DFT results

Al₂Cu₃GaSe₆ (#5), (111) surface, top layer 3 Cu, then 3 Se, 3 Cu, 3 Se and 3 Al and, on the other side, top layer 3 Se, then Ga₂Al, 3 Se and 3 Al
functional: r2SCAN meta-GGA
mean surface energy: 0.46 J/m²
mean tensile surface stress averaged over directions: 0.1 N/m

Nb₂O₁₃Se₄ (#7), oxygen vacancy, Wyckoff site 2a, (x, y, z) = (0.59, 0.1, 0.33), atomic chemical potentials minimizing the defect formation energy
functional: r²SCAN with HSE06 band edges
remark: further charges may be stable
formation energy with Fermi level in mid gap: 0.79 eV

high-temperature clinoenstatite (magnesium metasilicate)
functional: r2SCAN meta-GGA
r2SCAN gap without the coupling: 5.49 eV
measured: MgSiO3 (enstatite, Pbca): band gap 8.8 eV (300 K, normal-incidence specular reflectance)

CdSe/Hg0.0625Zn0.9375Te on Hg0.0625Zn0.9375Te(001)
functional: HSE06 + SOC
electron barrier from the first layer into the second: 1.186 eV
hole barrier from the first layer into the second: -0.803 eV
calculated first layer's gap: 1.387 eV
calculated second layer's gap: 1.771 eV

SrCu(SO4)2 (P-1)
functional: r²SCAN+U
mean spins with what they induce (Cu): 1 μB

Zr3IrCu2 (Cmmm)
functional: r2SCAN meta-GGA
states at Fermi level with spin-orbit coupling: 0.83 per eV per atom
cohesive energy with spin-orbit coupling: 5.57 eV/atom

AsBaPt₂Sb (#11)
functional: r2SCAN meta-GGA
calculated band gap with spin-orbit coupling: 0.00 eV

InLa₃Mg₂ (#65)
functional: r2SCAN meta-GGA
bulk modulus: 38 GPa

FeSi-type GeRu, ruthenium 3d core state, reference: ruthenium, in space group 194
functional: r2SCAN meta-GGA
binding energy from the valence band top: 279.68 eV
binding energy shift: -0.32 eV
initial state part of the shift: -0.55 eV
screening part of the shift: 0.23 eV

Cu₂GeMgSe₄ (#121)
functional: HSE06 hybrid DFT
calculated least direct gap: 1.26 eV
calculated band gap with spin-orbit coupling: 1.18 eV

titanium digermanide on a c-BN(001) substrate
functional: r²SCAN with HSE06 band edges
remark: this method failed its lab check
electron barrier: 3.54 eV
hole barrier: 2.25 eV

rutile VO2 (P42/mnm), (101) surface, 4.8 Å film
functional: HSE06 hybrid DFT
remark: doubtful
surface ionization energy: 6.3 eV